monoclinic BaTa2Sb2O11 (Cm) by r2SCAN meta-GGA (remark: doubtful) => hole eff. mass (directional harmonic avg.) 5.976 m₀
orthorhombic K2PdBr3Cl (Amm2) by r2SCAN meta-GGA (remark: doubtful) => hole eff. mass (directional harmonic avg.) 3.401 m₀
orthorhombic GeO (Imm2), ultrathin sheet, layer count 2 by DFT-LDA => hole eff. mass (directional harmonic avg.) 2.606 m₀
Sn4SSe3 (Pm) by rev-vdW-DF2 => hole eff. mass (directional harmonic avg.) 0.325 m₀